Computed values

W2Mo (P-3m1, No. 164) by r2SCAN meta-GGA => unit cell volume 47.46 Å³, number of formula units Z 1
BaMnSO (P21/m, No. 11) by CHGNet 0.3.0 (machine-learned potential) => unit cell volume 171.7 Å³, number of atoms in the cell 8, volume per atom 21.47 Å³
SrPbTi2O6 (Pmm2, No. 25) by DFT (PBEsol) => unit cell volume 121.3 Å³, number of atoms in the cell 10, volume per atom 12.13 Å³
ScNbO4 (P-4m2) by MACE-MPA-0 (machine-learned potential) => cell volume V (Z = 1) 65.29 Å³
Nb2S (P4/nmm, No. 129) by r2SCAN+rVV10 => unit cell volume 103.0 Å³, number of formula units Z 2, volume per atom 17.16 Å³
VIr4Co3 (I4/mmm, No. 139) by DFT (PBEsol) => conventional cell volume (16 atoms) 198.7 Å³
CuMg2Nb2O8 (C2/c, No. 15) by r2SCAN meta-GGA => unit-cell volume 574.6 Å³, number of atoms in the cell 52
LaO2 (Amm2, No. 38) by HSE06 hybrid DFT => cell volume V (Z = 4) 185.4 Å³, volume per atom 15.45 Å³
Sr6SnSiNF (F-43m, No. 216) by r2SCAN meta-GGA => volume of the unit cell (Z = 4) 1100 Å³
YNbPd2Se5 (C2) by r2SCAN+rVV10 => unit cell volume 3240 Å³, number of atoms in the cell 144
Y2HfO5 (P-1) by r2SCAN meta-GGA => unit cell volume 431.4 Å³, number of atoms in the cell 32, volume per atom 13.48 Å³
ScAlN2 (R-3m, No. 166) by PET-OMat-S (machine-learned potential) => unit cell volume (hexagonal axes) 119.9 Å³, number of formula units Z 3